First-principles data

Formula & Symmetry & Case & Method & Remark & Result \\
\hline
Ga1 O4 V1 & I-4 & - & SCAN & - & electron effective mass 3.33 m_0 \\
ThNi2(10-10) (P6/mmm) contact to InGaP2(100) (P-4m2) [zincblende (110)] & - & - & r2SCAN+rVV10 with HSE06 band edges & this method failed a lab check: a barrier's change between two metals on one substrate & ΦBn 0.57 eV; ΦBp 1.21 eV \\
Cr1 Mn2 V1 & Fm-3m & - & r²SCAN & - & λ at the reflectance dip 400 nm; reflectance at the dip 45 % \\
Al1 Hf1 Ir1 & Cmcm & - & r²SCAN & - & imaginary dielectric function ε2 (interband only) at 0.5 eV 54; imaginary dielectric function ε2 (interband only) at 0.75 eV 57; imaginary dielectric function ε2 (interband only) at 1 eV 28; imaginary dielectric function ε2 (interband only) at 1.25 eV 15; imaginary dielectric function ε2 (interband only) at 1.5 eV 15; imaginary dielectric function ε2 (interband only) at 2 eV 15 \\
Cs2ThBr5Cl & I4mm & - & r2SCAN+rVV10 & - & formation energy from the elements -2.16 eV per atom \\
Al1 Pd1 Rh1 Zr1 & I-4m2 & - & r²SCAN & - & zirconium 4d density of states at the Fermi energy per eV per zirconium atom 0.30; rhodium 4d density of states at the Fermi energy per eV per rhodium atom 0.19; palladium 4d density of states at the Fermi energy per eV per palladium atom 0.14; aluminum 3p density of states at the Fermi energy per eV per aluminum atom 0.21 \\
MgMnPt4Ga2 & C2/m & - & r²SCAN & elastically unstable & stiffness matrix element C46 -35.7 GPa \\
As1 In4 Sb3 & P-43m & (110) face & r2SCAN+rVV10 & - & surface energy σ 0.57 J/m2 \\
Bi1.5Gd0.5Sn2O7 & Fd-3m & randomly mixed alloy & r²SCAN & The cell didn't keep the structure that is given, since the atoms of one kind of site moved 0.29 Å together, so its values are those of a distorted form & average magnitude of the local Gd spin moment (atomic spheres) 6.85 μ_B \\
LuSc3In2F14 & Imm2 & - & PBEsol & - & computed minimum direct energy gap 3.900 eV \\
B1 C1 Ge1 P1 Ti4 & P-6m2 & superlattice with a 2 + 2 repeat & PBEsol & - & V/N 13.1 Å3/atom \\
LiGeNO & R3m & - & PBEsol on HSE06 bands+SOC & - & orientation-averaged electron mobility at 300 K 323.5 cm² V⁻¹ s⁻¹; electron mobility perpendicular to the c axis at 300 K 374.3 cm² V⁻¹ s⁻¹; electron mobility parallel to c at 300 K 222.0 cm² V⁻¹ s⁻¹ \\
Au5 Ga1 & Cmmm & - & r²SCAN & - & minimum gold–gallium bond distance d_min 2.82 angstrom; shortest Au–Au distance 2.86 angstrom \\
In4 Te3 & Pnnm & - & r2SCAN+rVV10 & - & elongation of the equilibrium morphology 1.304; flatness of the equilibrium crystal shape 1.03; dominant facet family's share of the equilibrium crystal shape (ECS) area 37 %; average surface energy γ_avg of the Wulff particle 0.43 J/m2; ΔEf (5 nm particle) -0.264 eV per atom; sphericity (Wulff construction) 0.93 \\
vacancy-ordered double perovskite Cs2WCl6 & Fm-3m & - & r2SCAN+U+rVV10 & - & ΔE_hull 0.0 meV per atom; theoretical density 4.14 g/cm3 \\
Si29.3Ba13.2O28.7N28.7 glass & - & - & r2SCAN+rVV10 & a learned potential made the glass & specific heat capacity in the harmonic approximation at 500 K 0.584 kJ/(kg K); specific heat capacity in the harmonic approximation at 600 K 0.617 kJ/(kg K) \\
AgCrPuO6 & P-31c & - & r²SCAN & - & Ag atomic magnetic moment μ(Ag) -0.26 μ_B; Cr atomic magnetic moment μ(Cr) 1.81 μ_B; Pu atomic magnetic moment μ(Pu) 1.69 μ_B; O atomic magnetic moment μ(O) -0.16 μ_B \\
Zn2OSe & I-42d & - & r²SCAN & - & B0 98 GPa \\
Mo2Sb2O11 & R-3m & - & r2SCAN+rVV10 shifted to the HSE06 gap & - & direct absorption onset at α = 1 μm⁻¹ 3.97 eV; computed absorption threshold measured from the band-gap energy 0.12 eV; direct absorption onset at α = 10 μm⁻¹ 4.14 eV; α at 589 nm (direct transitions only) 0.00 per μm; ideal PCE at 0.5 μm absorber thickness (direct transitions only) 0.0 % \\
cubic spinel CuRh2O4 & - & - & r2SCAN+U & - & minimum copper–oxygen bond distance d_min 2.03 angstrom; minimum rhodium–oxygen bond distance d_min 2.03 angstrom \\
Ca1 Cl3 In1 & Cmcm & - & G0W0+BSE & - & Eb (lowest direct exciton) 0.809 eV; lowest dipole-allowed exciton energy 4.870 eV; n_BSE(589 nm) 2.003 \\
Ce1 Li3 Se6 Th2 & C2/m & - & r²SCAN & - & total DOS at the Fermi energy calculated with SOC 0.60 per eV per atom \\
BaPdGe & P213 & - & r²SCAN & - & modulus of the palladium nuclear quadrupole coupling e²Qq/h 166 MHz; frequency of the uppermost Pd NQR line 49.7 MHz; Vzz(Ge) 7.66 ×10²¹ V/m²; asymmetry parameter η of the Ge EFG tensor 0.00; modulus of the germanium nuclear quadrupole coupling e²Qq/h 36.3 MHz; frequency of the uppermost Ge NQR line 6.05 MHz \\
Hf1 Mn2 Te4 & C2/m & evaluated at temperature T = 300 K & r2SCAN+rVV10 & - & a-axis lattice thermal conductivity of a single 100 nm grain 0.94 W/(m·K); lattice thermal conductivity κL of an individual 100 nm crystallite along the b axis 1.7 W/(m·K); grain-interior phonon thermal conductivity parallel to c at 100 nm grain size 0.85 W/(m·K) \\